{"formula": "NbTiN2", "sg": "Pmc21", "xc": "SevenNet-0 (machine-learned potential)", "remark": "without LO-TO splitting", "highest Γ-point phonon frequency [cm^-1]": 584}
{"formula": "Ge-III", "experimental value": "Ge (Fd-3m): Poisson's ratio 0.27 (298 K), longitudinal speed of sound 5.41 km/s, transverse speed of sound 3.18 km/s (298 K, quasi-isotropic); Ge (diamond, Fd-3m): Vickers hardness 780 kgf/mm²", "xc": "vdW-DF-cx", "second-order elastic constant C33 [GPa]": 91.71, "second-order elastic constant C44 [GPa]": 50.95, "Poisson's ratio (Hill)": 0.194, "empirically estimated Vickers hardness [GPa]": 7.292, "longitudinal wave velocity of the polycrystalline aggregate [km s⁻¹]": 4.752, "polycrystalline transverse sound velocity [km s⁻¹]": 2.928}
{"formula": "Cu2(OH)3Cl", "sg": "P21/c", "xc": "r2SCAN", "m_n* at 22° to the bc-plane normal [m0]": 18, "electron m* (∥ b) [m0]": 27, "electron effective mass along [10−1] [m0]": 33}
{"formula": "rutile GeO2", "sg": "P42/mnm", "case": "(As_Ge + V_O) complex", "xc": "r2SCAN", "association energy (As_Ge^{•} + V_O^{••} ⇌ (As_Ge-V_O)^{•••}, positive = bound) [eV]": -0.78, "association energy (As_Ge^{•} + V_O^{×} ⇌ (As_Ge-V_O)^{•}, positive = bound) [eV]": 1.39, "association energy (As_Ge′ + V_O^{×} ⇌ (As_Ge-V_O)′, positive = bound) [eV]": 1.45}
{"formula": "α-As2Te3(401)", "sg": "C2/m", "xc": "r2SCAN+rVV10", "γ_surf [J/m^2]": 0.23}
{"formula": "cubic antiperovskite Sr3BiN", "case": "N_i center", "xc": "r2SCAN+rVV10 with HSE06 band edges", "unpaired-electron count n_unp at a net charge of +1": 2, "unpaired-electron count n_unp at a net charge of 0": 1, "unpaired-electron count n_unp at a net charge of -1": 0.00}
{"formula": "PtIn6Ga2O8", "sg": "Fm-3m", "xc": "DD-r2SCANH with spin-orbit coupling", "DD-r2SCANH minimum direct gap minus fundamental gap [eV]": 0.04}
{"formula": "C28H32MnN10O8", "sg": "P-1", "xc": "r2SCAN+rVV10", "nitrogen 2p occupation number per atom": 3.0, "occupied N 2p band center relative to the valence band maximum [eV]": -6.74, "hydrogen 1s occupation number per atom": 0.6, "occupied H 1s band center relative to the valence band maximum [eV]": -7.66}
{"formula": "NaCa2IO6", "sg": "P21/c", "case": "H_i center, reservoirs: phases into which the host would decompose", "xc": "r2SCAN with HSE06 band edges", "remark": "further charges may be stable", "ΔE_f(q = +1) with the Fermi energy at the VBM [eV]": -1.20, "ΔE_f(q = 0) with the Fermi energy at the VBM [eV]": 2.29, "ΔE_f(q = -1) with the Fermi energy at the VBM [eV]": 5.63}
{"formula": "Cu2CdGeSeTe3", "sg": "Cm", "case": "(001) biaxial strain, ε = -0.75%", "xc": "HSE06", "theoretical lowest direct bandgap [eV]": 0.734, "elastic strain energy [meV per atom]": 0.626, "average in-plane stress (σ_xx + σ_yy)/2 (tensile > 0) [GPa]": -0.489}
{"formula": "Zr4Pt2In5", "sg": "P2/m", "xc": "r2SCAN", "shear modulus [GPa]": 50.1, "Young modulus [GPa]": 128, "Poisson ratio": 0.28, "ρ_calc [g/cm^3]": 9.38, "inverse volume compressibility [GPa]": 94.3, "universal elastic anisotropy (A_U)": 0.94}
{"formula": "RbSb2F7", "sg": "P21/c", "xc": "r2SCAN+rVV10", "phonon free energy at 50 K [meV per atom]": 41, "phonon free energy at 100 K [meV per atom]": 37, "phonon free energy at 200 K [meV per atom]": 19, "phonon free energy at 298 K [meV per atom]": -9, "phonon free energy at 600 K [meV per atom]": -135, "phonon free energy at 1000 K [meV per atom]": -360}
{"formula": "Ni2Mn3O8", "sg": "C2/m", "xc": "r2SCAN+U", "magnetic moment per atom [μ_B/atom]": 0.38}
{"formula": "Mg2TiO4", "sg": "P2/c", "case": "V_O center", "xc": "the study of a defect (r2SCAN, against HSE06's band edges)", "E_f(V_O) at E_F = E_VBM + E_g/2 in the O-poor limit [eV]": -0.74}
{"formula": "Ni2ZnSi", "sg": "P4/mmm", "xc": "r2SCAN", "Ni–Si nearest-neighbor distance [Å]": 2.34, "Ni–Zn nearest-neighbor distance [Å]": 2.58}
{"formula": "FeCoIr6", "sg": "P4/mmm", "xc": "r2SCAN", "V/N [A^3/atom]": 13.7}
{"formula": "Zn3AsI3", "sg": "Pm", "xc": "r2SCAN+rVV10", "V/N [A^3/atom]": 30.4}
{"formula": "Pb2Cd2SSe3", "sg": "Cm", "case": "pressurized to 4.5 GPa", "xc": "BEEF-vdW", "remark": "doubtful", "m_e* [m0]": 0.21}
{"formula": "KYS2", "sg": "R-3m", "case": "+2% biaxial strain in the (11-20) plane, other dimensions held", "xc": "PBEsol", "elastic strain energy [meV per atom]": 6.636, "average in-plane stress (σ_xx + σ_yy)/2 (tensile > 0) [GPa]": 2.025}
{"formula": "MgScNi4", "sg": "F-43m", "xc": "MACE-MPA-0 (machine-learned potential)", "shear modulus (VRH average) [GPa]": 62.39, "Young's modulus (Voigt–Reuss–Hill average) [GPa]": 161.4, "second-order elastic constant C11 [GPa]": 197.1, "second-order elastic constant C12 [GPa]": 97.08, "second-order elastic constant C44 [GPa]": 72.35, "Poisson's ratio (Hill)": 0.294}
{"formula": "cubic MgAl2O4 (100) grown on tetragonal ZnGeAs2 (100)", "xc": "r2SCAN+rVV10", "shortest distance across the interface [Å]": 1.87}
{"formula": "MoNi", "sg": "Pmma", "xc": "MVS", "density of states N(E) averaged over approximately E_F ± 0.2 eV [states/eV per atom]": 0.870}
{"formula": "NaTa3N5", "sg": "Cmcm", "case": "electrons", "xc": "HSE06 + SOC", "thermopower at 300 K for a doping level of 1e+18 cm⁻³ [μV K⁻¹]": 5, "thermopower at 300 K for a doping level of 1e+19 cm⁻³ [μV K⁻¹]": 5, "thermopower at 300 K for a doping level of 1e+20 cm⁻³ [μV K⁻¹]": 5}
{"formula": "CoCO3", "sg": "Pnma", "case": "at 300 K", "xc": "r2SCAN+U", "κ_L ∥ a (within one 100 nm grain) [W/m·K]": 4.7, "grain-interior phonon thermal conductivity parallel to b at 100 nm grain size [W/m·K]": 5.6, "κ_L along c in a single 100 nm grain [W/m·K]": 4.6}